{"compound": "rubidium bismuth neptunium telluride Rb3Bi2NpTe6", "space_group": "C2/m", "method": "r²SCAN+rVV10", "electron density of states mass [m_e]": 1.1, "effective density of conduction states at 300 K [per cm³]": 3e+19, "distance to the next conduction band of its spin [eV]": 0.19, "hole mass [m_e]": 15, "hole density of states mass [m_e]": 7.4, "effective density of valence states at 300 K [per cm³]": 5e+20}
{"compound": "Sr7Zr(BO3)6", "space_group": "R-3", "method": "r2SCAN", "electron density of states mass [m_e]": 1.8, "effective density of conduction states at 300 K [per cm³]": 6e+19, "distance to the next conduction band [eV]": 0.15, "hole mass [m_e]": 8.8, "hole density of states mass [m_e]": 16, "effective density of valence states at 300 K [per cm³]": 1.6e+21}